LuNiGa (Pnma) by r²SCAN → absorption cross section per particle volume (C_abs/V) for a small sphere immersed in water, 400 to 700 nm 19 μm²/μm³, absorption cross section per particle volume (C_abs/V) for a small sphere immersed in water, 700 to 1350 nm 5.7 μm²/μm³